formula  symmetry  case  functional  remark  result
Cu2MgSnS4  I-42m  Zn on Cu's site, in the growth that favours it most  r2SCAN with HSE06 band edges  further charges may be stable  formation energy with Fermi level at valence band top (charge +1) -0.35 eV
Mg3ZnO4  P-43m  Li on Mg's site, in the growth that favours it most  r2SCAN with HSE06 band edges  further charges may be stable  formation energy with Fermi level at valence band top (charge 0) 1.28 eV; formation energy with Fermi level at valence band top (charge -1) 3.06 eV
BaMg2Bi2  P-3m1  Al on Mg's site, in the growth that favours it most  r2SCAN+rVV10 with HSE06 band edges  -  formation energy with Fermi level at valence band top (charge +1) -0.07 eV; formation energy with Fermi level at valence band top (charge 0) 1.04 eV
orthorhombic dibarium silicate  -  Si$_\text{i}$, in the growth that favours it most  r2SCAN with HSE06 band edges  -  formation energy with Fermi level at valence band top (charge -3) 21.08 eV; formation energy with Fermi level at valence band top (charge -4) 27.57 eV